trigonal HfSeTe in P3m1, 2D slab, 3 layers by PBE+D3(BJ) => energy of cleavage 0.5 J/m2
trigonal SnSSe in P3m1, 2D slab, 3 layers by PBE+D3 => energy of cleavage 0.3 J/m2
tetragonal ferrous selenide in P4/nmm, 2D slab, 2 layers by DFT-LDA (remark: doubtful) => energy of cleavage 0.4 J/m2
Ti2Sn3S10 in C2/m, sheet, 2 layers by MACE-MPA-0+D3(BJ) (machine-learned potential) => energy of cleavage 0.4 J/m2
rhombohedral Ga<sub>2</sub>TeSe in R3m, 2D slab, 2 layers by PET-OMAD-S+D3(BJ) (machine-learned potential) => energy of cleavage 0.5 J/m2
rhombohedral carbon in R-3m, 2D slab, 4 layers by optB86b-vdW => energy of cleavage 0.5 J/m2
rhombohedral antimony(III) selenide, 2D slab, 2 layers by DFT-LDA => energy of cleavage 0.3 J/m2
trigonal platinum disulphide in P-3m1, 2D slab, 2 layers by PBE+D3(BJ) => energy of cleavage 0.6 J/m2
2H-WSSe, 2D slab, 1 layer by PBE+D3(BJ) => energy of cleavage 0.6 J/m2
orthorhombic MoSSe in Pnma, 2D slab, 1 layer by r2SCAN+D3(BJ) => energy of cleavage 0.4 J/m2
orthorhombic PAsO<sub>4</sub> in Pnma, 2D slab, 2 layers by rev-vdW-DF2 => energy of cleavage 0.9 J/m2
δ-GaSe in P63mc, sheet, 3 layers by PET-OMat-S+D3(BJ) (machine-learned potential) => energy of cleavage 0.3 J/m2